Simulation summary

With DFT (PBEsol), we obtain for a (01-18)-oriented surface of Zr2Y2N3 (R-3m, no. 166) an E_vac − E_F of 2.68 eV. Calculations on TiCo2Cu (P4/mmm) with r2SCAN meta-GGA (remark: metallic, and in good metals electrons carry most of the heat) yield a ratio of bulk to shear moduli (K/G) of 1.82, a longitudinal elastic wave velocity (v_l) of 6.31 km/s, a shear-wave speed c_s of 3.55 km/s, a Debye velocity of 3.95 km/s, a Θ_D of 519 K and a theoretical minimum κ_L of 1.5 W m-1 K-1. Calculations on ordered W0.5Mo0.5O3 (R3m, no. 160) (-1.5% (0001) biaxial strain, out-of-plane dimension fixed) with vdW-DF-C09 yield a harmonic mean of the directional hole effective masses of 1.567 m_0. Calculations on CoCa2Si (Fmm2, no. 42) with r²SCAN+rVV10 yield a 3d-projected local density of states at the Fermi level per eV per calcium atom of 0.37, a 3d-projected local density of states at the Fermi level per eV per cobalt atom of 1.08 and a 3p-projected local density of states at the Fermi level per eV per silicon atom of 0.57. With r2SCAN meta-GGA, we obtain for Ca3Ni4As4 (Immm) a volume-normalized absorption cross section of a small nanosphere in water (400–700 nm) of 25 μm²/μm³ and a volume-normalized absorption cross section of a small nanosphere in water (700–1350 nm) of 8.1 μm²/μm³. Calculations on Al4Mg (Immm, no. 71) with r2SCAN meta-GGA yield a stiffness matrix element C44 of 43.4 GPa, a stiffness matrix element C55 of 24.3 GPa and a stiffness matrix element C66 of 41.2 GPa. Calculations on NpPd7 (Fm-3m) with r2SCAN meta-GGA yield a net spin moment of 0.00 μB per atom. Calculations on Ru7Y4Ge6 (Im-3m, no. 229) with r2SCAN meta-GGA yield a density of electronic states at ε_F of 0.60 per eV per atom. Calculations on a (111)-oriented surface of L12 Pd3Ti (Pd3Ti termination above Pd3Ti) with r2SCAN meta-GGA yield a directionally averaged tensile surface stress of 2.0 N/m. Calculations on Ta25NaTe6Se4 (P4, no. 75) with r²SCAN+rVV10 yield a modulus of rigidity of 21 GPa and an elastic modulus of 57 GPa. Calculations on Y-site Mg in YLa3O6 (R-3, no. 148) (on the 3a site, fractional coordinates 0, 0, 0) with DD-RSH-CAM yield a (+/-) level relative to the valence band maximum of 2.05 eV and a (+/-) level's depth below the conduction band minimum of 4.65 eV. With r²SCAN+U, we obtain for MgFeSi2O6 (C2/c) a stiffness matrix element C44 of 68.9 GPa, a stiffness matrix element C55 of 60.9 GPa, a stiffness matrix element C66 of 34.6 GPa, a stiffness matrix element C15 of 24.4 GPa, a stiffness matrix element C25 of 5.8 GPa and a stiffness matrix element C35 of 2.8 GPa. Calculations on the Cd vacancy in ordered Cd0.8Zn0.2Se (R3m, no. 160) (on the 3a site, fractional coordinates 0, 0, 0.2) with r²SCAN+rVV10 with HSE06 band edges yield a (-/2-) level relative to the valence band maximum of 0.93 eV and a (-/2-) level's depth below the conduction band minimum of 0.64 eV. With r²SCAN+rVV10, we obtain for Sn2GeO6 (Pnma, no. 62) a theoretical density of 6.14 g/cm^3, an energy above the lowest-energy combination of other phases of 192 meV per atom and an E_coh per atom of 4.87 eV atom⁻¹. With r²SCAN with spin–orbit coupling, we obtain for IrCo2V (P4/mmm, no. 123) a m_L(Co) with spins along the c direction of 0.062 μ_B, a m_L(Ir) with spins along the c direction of 0.040 μ_B and an orbital magnetic moment of cobalt with spins along the a axis of 0.063 μ_B. With r2SCAN meta-GGA, we obtain for GaSO5H (C2/c, no. 15) a Ga 4s orbital occupancy per atom of 0.5, a centroid of the occupied Ga 4s PDOS (E_VBM = 0) of -7.66 eV, a Ga 4p orbital occupancy per atom of 0.8, a centroid of the occupied Ga 4p PDOS (E_VBM = 0) of -5.75 eV, a H 1s orbital occupancy per atom of 0.3 and a centroid of the occupied H 1s PDOS (E_VBM = 0) of -5.55 eV.